Computed values

- NiIn2AlO6 (space group R3): r²SCAN cell volume (hexagonal axes) 313.1 Å³, number of atoms in the cell 30